La₀.₅Y₀.₅O₀.₉₁N₀.₃₉ on top of 4H-SiC
functional: dielectric-dependent PBE0
remark: a learned potential made the glass
computed forbidden gap width of the dielectric: 3.16 eV

amorphous Al0.9Nd0.1O1.09N0.27 on SiGe
functional: dielectric-dependent PBE0
remark: a learned potential made the glass; this method failed its lab check; 4f levels left out
computed forbidden gap width of the dielectric: 5.747 eV

SiZrO₄ on top of Si
functional: dielectric-dependent PBE0
remark: a learned potential made the glass; this method failed its lab check
computed forbidden gap width of the dielectric: 7.309 eV

Al₀.₉Mg₀.₁O₁.₂₄N₀.₁₄ on top of GaN
functional: dielectric-dependent PBE0
remark: a learned potential made the glass
computed forbidden gap width of the dielectric: 6.461 eV

Nb₀.₆Hf₀.₄O₂.₃ on top of InGaAs₂
functional: dielectric-dependent PBE0
remark: a learned potential made the glass; this method failed its lab check
computed forbidden gap width of the dielectric: 5.210 eV

amorphous Lu0.7Hf0.3O1.65 on 4H-SiC
functional: dielectric-dependent PBE0
remark: a learned potential made the glass
computed forbidden gap width of the dielectric: 5.794 eV